First-principles data

Formula  Space group  Method  Result
Sc2Hf3MoN6  C2/m  r2SCAN meta-GGA  volume of the unit cell (24 atoms) 269.5 Å³; volume per atom 11.23 Å³
SrB4O6F2  P-1  r2SCAN meta-GGA  volume of the unit cell (26 atoms) 318.0 Å³
ordered In0.2Ga0.8Sb  I-4  HSE06 hybrid DFT  volume of the unit cell 600.8 Å³; number of atoms in the cell 20
K2Li2SSe  P4mm  r2SCAN+SOC  volume of the unit cell 137.6 Å³; number of formula units Z 1
Ti3C2Sb  P63/mmc  r2SCAN meta-GGA  volume of the unit cell (12 atoms) 159.0 Å³; volume per atom 13.25 Å³
RbCdYBr6  P312  r2SCAN meta-GGA  volume of the unit cell 343.0 Å³; number of atoms in the cell 9
NiIn3V4O16  P-1  r2SCAN+U  volume of the unit cell (24 atoms) 310.8 Å³
K2MoCl6  Fm-3m  r2SCAN+U  volume of the unit cell 973.4 Å³; number of formula units Z 4
Li2Sr  Fd-3m  vdW-DF-cx  volume of the unit cell (Z = 8) 765.1 Å³
ordered CoGa0.5Al0.5  P4/mmm  HSE06 hybrid DFT  volume of the unit cell 45.15 Å³; number of atoms in the cell 4
CaF2  P63/mmc  HSE06 hybrid DFT  volume of the unit cell 74.90 Å³; number of atoms in the cell 6
Ir3Co3Al2  P-6m2  DFT (PBEsol)  volume of the unit cell (8 atoms) 101.3 Å³; volume per atom 12.66 Å³
Mg2ZnCdS3Se  P4/mmm  AM05  volume of the unit cell 151.0 Å³; number of formula units Z 1; volume per atom 18.87 Å³
K2TaNbO6  Cm  DFT (PBEsol)  volume of the unit cell 254.8 Å³; number of formula units Z 2; volume per atom 12.74 Å³
CsPd4PTe2  P4/mmm  r2SCAN meta-GGA  volume of the unit cell 190.4 Å³; number of formula units Z 1
Ta2W3Pb  Cmmm  BEEF-vdW  volume of the unit cell (Z = 2) 215.3 Å³